Eu2CdSi3 [Fddd] by PBE+U → conventional cell volume (Z = 16) 2306 Å³
BeHg3S2Se2 [Fmm2] by HSE06 hybrid DFT → conventional cell volume (32 atoms) 767.3 Å³
CSiO4 [C2221] by MACE-MPA-0 (machine-learned potential) → conventional cell volume 255.0 Å³, number of atoms in the cell 24, volume per atom 10.62 Å³
D03 trimanganese silicide by GGA-PBEsol → conventional cell volume (16 atoms) 171.0 Å³
orthorhombic barium bromide by r2SCAN meta-GGA → conventional cell volume (Z = 4) 414.8 Å³, volume per atom 34.57 Å³
MnV2O7 [R-3] by r2SCAN meta-GGA → conventional cell volume (hexagonal axes, Z = 3) 455.1 Å³
Ga6P2AsSb3 [P3m1] by rSCAN (remark: doubtful: the cell isn't fully relaxed) → conventional cell volume 299.0 Å³, number of formula units Z 1, volume per atom 24.91 Å³
LiMgHgBi [F-43m] by r2SCAN meta-GGA → conventional cell volume (Z = 4) 364.8 Å³
Na3Li5S4 [Pm] by GGA-PBEsol → conventional cell volume 211.3 Å³, number of formula units Z 1
MoRu [P-6m2] by PET-OMat-S (machine-learned potential) → conventional cell volume (2 atoms) 29.47 Å³
CdHf3N4 [Pm-3m] by BEEF-vdW → conventional cell volume (Z = 1) 97.17 Å³
AgIn2AsS2 [I-4m2] by GGA-PBEsol → conventional cell volume (Z = 2) 303.7 Å³, volume per atom 25.31 Å³
Zn2SSe [P3m1] by GGA-PBEsol → conventional cell volume (4 atoms) 83.21 Å³
CsPtGe3 [I4mm] by PET-OMat-S (machine-learned potential) → conventional cell volume 237.5 Å³, number of atoms in the cell 10
Hf2TcGa2 [P4/mbm] by r2SCAN meta-GGA → conventional cell volume 170.8 Å³, number of atoms in the cell 10
manganese monoxide [P42/mmc] by GGA-PBEsol (remark: not the ground state) → conventional cell volume (4 atoms) 43.43 Å³